Calculated properties

Task: estimate the HSE06 + spin-orbit coupling result for conduction electrons in tetragonal CsNaS (P4/nmm).
Answer: thermoelectric power at 900 K and a carrier density of 1e+18 cm⁻³ -611 uV/K, thermoelectric power at 900 K and a carrier density of 1e+19 cm⁻³ -414 uV/K, thermoelectric power at 900 K and a carrier density of 1e+20 cm⁻³ -226 uV/K and thermoelectric power at 900 K and a carrier density of 1e+21 cm⁻³ -70 uV/K

Q: What does PET-OMat-S (machine-learned potential) give for Pb7Se6Te (C2/m)?
A: The compression modulus is 43 GPa.

Q: What does PET-MAD-S 1.6 (machine-learned potential) give for rhombohedral In$_2$PbI$_6$ (R3) (remark: without LO-TO splitting)?
A: The highest phonon wavenumber at q = 0 (without LO–TO splitting) is 133 cm-1.

Q: What does HSE06 + spin-orbit coupling give for the interface of GaSb with In$_x$Al$_{1-x}$As (x = 0.8125) (substrate: GaSb(110))?
A: The conduction band offset (In$_{0.8125}$Al$_{0.1875}$As relative to GaSb) is -0.775 eV, the valence band offset (GaSb relative to In$_{0.8125}$Al$_{0.1875}$As) is 0.661 eV, the theoretical E$_g$(GaSb) is 0.593 eV and the theoretical E$_g$(In$_{0.8125}$Al$_{0.1875}$As) is 0.479 eV.

Q: What does r²SCAN give for monoclinic MgNb$_2$Co$_3$Sb$_3$ (Cc)?
A: The m$_h$ at 9° to [001] is 1.4 m₀, the effective hole mass along a direction tilted 9° from the normal to the b–c plane is 8.3 m₀ and the effective mass of holes in the b direction is 11 m₀.

Q: What does r²SCAN give for a (100)-oriented orthorhombic LiH$_2$AsO$_4$ surface (Pna2$_1$) (terminated by H (out of LiH$_2$), with O, O, As, 2 O, LiH$_2$, LiH (out of LiH$_2$) and O beneath)?
A: The outward displacement of the outermost H atoms relative to the slab centre is -0.01 angstrom.

Q: What does DD-RSH-CAM give for N on Se's site in Cu2InAlSe4 (I-42m)?
A: The (0/-) charge transition level above the VBM is 1.02 eV and the (0/-) charge transition level below the CBM is 0.68 eV.

Task: estimate the r2SCAN+U result for monoclinic Cs$_2$RbNpCl$_6$ (P2$_1$/c).
Answer: theoretical minimum direct energy gap 2.87 eV and bandgap calculated with spin–orbit coupling (SOC) 2.71 eV

Q: What does r²SCAN give for HfNbZn2 (P4/mmm) (remark: metallic, and in good metals electrons carry most of the heat)?
A: The bulk-to-shear modulus ratio is 2.17, the longitudinal sound velocity is 4.67 km s⁻¹, the speed of sound (transverse waves) is 2.49 km s⁻¹, the Debye sound velocity v$_D$ is 2.79 km s⁻¹, the Debye temperature is 324 K and the lower limit of lattice thermal conductivity is 0.82 W m⁻¹ K⁻¹.

Q: What does r2SCAN+rVV10 give for monoclinic Ca$_3$Tl$_3$SeS$_2$Cl$_3$ (Cm)?
A: The hole effective mass (harmonic mean over directions) is 0.729 m₀, the highest Γ-point phonon frequency of the simulation cell is 254.7 cm-1 and the alloy formation enthalpy from the R3m parent compounds CaTlSeCl and CaTlSCl is -0.473 meV/atom.

Q: What does r2SCANh give for tetragonal LiCu$_5$Ta$_2$Te$_8$ (P$\bar{4}$m2)?
A: The volume per atom is 28 Å^3/atom.

Q: What does r²SCAN give for a sheet of SiP (R3m) (2 layers)?
A: The CBM depth below vacuum is 4.5 eV.

Q: What does r²SCAN give for orthorhombic CaBiGaB$_2$O$_7$ (Cmm2)?
A: The bulk-to-shear modulus ratio is 2.02, the longitudinal sound velocity is 6.67 km s⁻¹, the speed of sound (transverse waves) is 3.65 km s⁻¹, the Debye sound velocity v$_D$ is 4.07 km s⁻¹, the Debye temperature is 545 K and the lower limit of lattice thermal conductivity is 1.6 W m⁻¹ K⁻¹.

Q: What does HSE give for Au2ZnSiTe4 (I-4)?
A: The wavenumber of the lowest-lying optical phonon at the Brillouin zone centre (negative if imaginary) is 21.77 cm-1.

Task: estimate the PET-OMat-S+D3(BJ) (machine-learned potential) result for orthorhombic Cs$_2$La$_2$ZnCdSe$_6$ (Amm2).
Answer: wavenumber of the lowest-lying optical phonon at the Brillouin zone centre (negative if imaginary) 27.82 cm-1

Q: What does HSE give for monoclinic Cs$_2$La$_2$PaSe$_6$ (C2/m)?
A: The theoretical bandgap energy is 2.2 eV.

Q: What does r2SCAN+rVV10 give for Cd4Te2SeS (I-42m) (at 300 K)?
A: The cubic anharmonicity of the forces at classical thermal amplitudes as a percentage of the harmonic term is 24, the percentage of the inverse lifetime of heat-carrying phonons due to four-phonon collisions is 29 and the wave-like tunneling share of κ$_L$ in percent is 3.

Task: estimate the r²SCAN result for tetragonal Pr$_9$Ga$_4$ (I4/m).
Answer: gallium electric field gradient (V$_{zz}$) 2.14 ×10²¹ V/m², asymmetry parameter of the electric field gradient at Ga 0.15, abs(C$_Q$) for Ga 8.85 MHz and highest Ga NQR frequency 4.44 MHz

Q: What does r²SCAN give for La6Al2N (Fm-3m) (remark: metallic, and in good metals electrons carry most of the heat)?
A: The bulk-to-shear modulus ratio is 1.99, the longitudinal sound velocity is 3.48 km s⁻¹, the speed of sound (transverse waves) is 1.91 km s⁻¹, the Debye sound velocity v$_D$ is 2.13 km s⁻¹, the Debye temperature is 207 K and the lower limit of lattice thermal conductivity is 0.43 W m⁻¹ K⁻¹.

Task: estimate the HSE result for KSrFeAmO6 (F-43m).
Answer: theoretical bandgap energy 1.6 eV

Task: estimate the SevenNet-l3i5 (machine-learned potential) result for tetragonal Ta$_2$WNi (P4/mmm).
Answer: wavenumber of the lowest-lying optical phonon at the Brillouin zone centre (negative if imaginary) 89.43 cm-1

Task: estimate the r²SCAN result for TaRhNi2 (I4/mmm).
Answer: average band velocity magnitude at E$_F$ 2.200 10⁵ m/s

Task: estimate the r²SCAN result for BaYHf2N4 (R-3m).
Answer: shear modulus 122 GPa and elastic modulus (E) 296 GPa

Task: estimate the r²SCAN result for tetragonal Zr$_3$Ni$_5$ (P4/mmm).
Answer: DOS at E$_F$ 0.56 per eV per atom

Q: What does SevenNet-l3i5+D3(BJ) (machine-learned potential) give for tetragonal FeCuC$_5$N$_6$O (I4mm) ((001) biaxial strain, ε$_∥$ = +2.4%, ε$_⊥$ = 0) (remark: without LO-TO splitting)?
A: The highest phonon wavenumber at q = 0 (without LO–TO splitting) is 2266 cm-1.

Task: estimate the HSE result for trigonal MgMoF$_6$ (P$\bar{3}$1c).
Answer: largest magnitude of the magnetisation integrated over one Mo-centred atomic sphere 1.13 μB

Task: estimate the r²SCAN result for Co7Ni9 (Pm-3m).
Answer: ΔE$_f$ 0.1 eV/atom

Q: What does r²SCAN give for Bi3O5 (C2/m)?
A: The DOS at E$_F$ is 0.094 per eV per atom.

Q: What does r²SCAN give for tetragonal Mn$_4$Fe$_3$B$_4$ (P$\bar{4}$m2)?
A: The ε$_{misfit}$ on MgO(001) (best match with symmetry retained) is 1.7 %, the minimal coincident interface area (MCIA) with MgO(001) at 2% tolerance is 9 Å², the epitaxial strain on MgO(001) (best simple symmetry-preserving lattice match) is 1.7 % and the misfit strain for the best simple lattice match to MgO(001) is 1.7 %.

Task: estimate the r2SCAN+U result for Cs2U(BO3)2 (R-3m).
Answer: abs(C$_Q$) for B 2.59 MHz, highest B NQR frequency 1.30 MHz, oxygen electric field gradient (V$_{zz}$) -6.29 ×10²¹ V/m², asymmetry parameter of the electric field gradient at O 0.71, abs(C$_Q$) for O 3.89 MHz and highest O NQR frequency 1.08 MHz

Q: What does r²SCAN give for SrOs2P2 (I4/mmm)?
A: The avg. Im ε$_{inter}$ for λ from 800 to 2500 nm is 14.

Task: estimate the Slack's formula on r2SCAN's elastic constants result for monoclinic ZnSb$_4$O$_9$ (P2/c).
Answer: phonon thermal conductivity at T = 300 K (Slack model) 1.9 W m⁻¹ K⁻¹